DFT results

## ordered Cd0.5Zn0.5S (#115)
Stillinger-Weber (force field) results
unit-cell volume: 88.63 Å³
number of atoms in the cell: 4

## CdO5Ti2 (#63)
r2SCAN results
unit cell volume: 465.9 Å³
number of formula units Z: 4

## AuInPd4 (#65)
r2SCAN results
cell volume V (12 atoms): 192.8 Å³

## S4Se2Zr3 (#156)
rVV10 results
conventional cell volume: 216.5 Å³
number of atoms in the cell: 9